Calculated properties

r2SCAN+rVV10 run on NaCsSe (P6₃/mmc) finished: volume of the unit cell (6 atoms) = 208.6 Å³, volume per atom = 34.77 Å³
MACE-MPA-0 (machine-learned potential) run on Bi₂O₂Te (I4/mmm) finished: volume of the unit cell (Z = 2) = 205.7 Å³
PET-MAD-S 1.6 (machine-learned potential) run on PbPd₅Sb (P4/mmm) finished: volume of the unit cell = 125.4 Å³, number of atoms in the cell = 7
r2SCAN run on NbSi₂C₃ (P3m1) finished: volume of the unit cell (Z = 2) = 139.9 Å³, volume per atom = 11.65 Å³
PBEsol run on In3Ga5As7Sb (Pm) finished: volume of the unit cell = 409.6 Å³, number of formula units Z = 1
PBEsol run on Cd₂Zn₃S₄Te (Imm2) finished: volume of the unit cell = 458.0 Å³, number of atoms in the cell = 20
r2SCAN+rVV10 run on PtSi₂P₄ (P2₁/c) finished: volume of the unit cell = 241.9 Å³, number of formula units Z = 2
r2SCAN run on Co3PdH (Pm-3m) finished: volume of the unit cell = 49.35 Å³, number of formula units Z = 1, volume per atom = 9.870 Å³
PBEsol run on W₃MoZr₂N₆ (Cm) finished: volume of the unit cell = 253.9 Å³, number of atoms in the cell = 24, volume per atom = 10.58 Å³
EAM (force field) run on Al₄WTi (F4̄3m) finished: volume of the unit cell = 396.9 Å³, number of formula units Z = 4
SCAN run on WMo (R-3m) finished: volume of the unit cell (hexagonal axes) = 95.81 Å³, number of formula units Z = 3
MACE-MPA-0 (machine-learned potential) run on CuScSeTe (R3m) finished: volume of the unit cell (hexagonal axes, 12 atoms) = 327.8 Å³
r2SCAN+rVV10 run on RuK₂Cl₆ (I4/mmm) finished: volume of the unit cell = 448.0 Å³, number of formula units Z = 2
vdW-DF3-opt2 run on BaGeF (R3̄m) finished: volume of the unit cell (hexagonal axes, 18 atoms) = 430.0 Å³
HSE06 run on NbSbO5 (Cmcm) finished: volume of the unit cell (28 atoms) = 379.7 Å³, volume per atom = 13.56 Å³
r2SCAN run on Y₅Sb₄Se (Immm) finished: volume of the unit cell (Z = 2) = 575.0 Å³, volume per atom = 28.75 Å³
r2SCAN run on Al₅InAsSb₅ (P3m1) finished: volume of the unit cell = 351.2 Å³, number of formula units Z = 1
r2SCAN+D3(BJ) run on GaYTe₃ (Cmc2₁) finished: volume of the unit cell = 680.4 Å³, number of formula units Z = 4
rMS-RPBEl run on PtV₈ (I4/mmm) finished: volume of the unit cell (Z = 2) = 242.8 Å³
r2SCAN run on InSc₄Se₆ (Cmcm) finished: volume of the unit cell (Z = 4) = 1034 Å³, volume per atom = 23.50 Å³
PET-OMat-S (machine-learned potential) run on Al₄RhRu₃ (Fmmm) finished: volume of the unit cell (Z = 4) = 433.0 Å³
r2SCAN+rVV10 run on Hg4CdTe5 (I-4) finished: volume of the unit cell = 694.4 Å³, number of formula units Z = 2, volume per atom = 34.72 Å³
r2SCAN run on S-Al₂CuMg finished: volume of the unit cell = 259.5 Å³, number of formula units Z = 4
MACE-MPA-0 (machine-learned potential) run on SnSi (Pmma) finished: volume of the unit cell = 216.4 Å³, number of formula units Z = 4